First-principles data

r²SCAN+rVV10 gives Nb$_{2}$Se$_{3}$ in No. 11 a share of sunlight that a flat surface absorbs of 59 %, a plasmonic quality −ε1/ε2 at 633 nm of 0.00 and a reflectance at 633 nm of 39 %.
r2SCAN predicts that La3FeSb6 in Cmme has a calculated band gap of 0.00 eV.
When TaNbMo (bcc, Im-3m) is measured, the bulk modulus is 174 GPa (polycrystal, as laser-clad deposit, some gas porosity). PBEsol predicts that TaNbMo in No. 156 has a bulk modulus of 218 GPa.
r2SCAN gives ScPt2Al in P63/mmc a width of the hyperbolic range of photon energy of 0.00 eV, a chroma C* of 7, a lightness L* of 73, a redness a* of 7, a yellowness b* of 1 and a least plasma energy over polarisations of 3.85 eV.
PBEsol gives SrAu$_{2}$Si$_{2}$ in No. 139 a bulk modulus of 99 GPa.
r2SCAN predicts that Mg$_{2}$WN$_{3}$ in No. 15 has a density of 6.44 g/cm³, an energy above competing phases of 137 meV/atom, a cohesive energy of 5.23 eV/atom and a states at Fermi level of 0.07 per eV per atom.
PBEsol gives RbInH$_{4}$ in No. 119 a density of 3.106 g/cm³, a mean distance to the nearest neighbour of 1.964 Å, a lattice constant a of 7.091 Å, a lattice constant c of 4.346 Å and a mean distance from the In site to its 4 nearest neighbours of 1.770 Å.
HSE06 gives Ra2CdWO6 in Fm-3m, #225 an energy of formation of -2.35 eV/atom.
r2SCAN predicts that BeB$_{2}$O$_{4}$ in No. 7 has a density of 3.20 g/cm³ and a cohesive energy of 6.60 eV/atom.
r2SCAN predicts that Al$_{2}$CrSe$_{4}$ in No. 12 has a largest atomic moment of 3.47 μB, a magnetisation of 0.00 T and a lead of parallel spins over the best other order of -2 meV per magnetic atom.
r²SCAN+rVV10, averaged at 300 K gives ZrIrSb in F-43m a mean hole mass of 0.59 mₑ.
r2SCAN predicts that CdGaAlTe4 in Pc has a volume of 33.0 Å³/atom.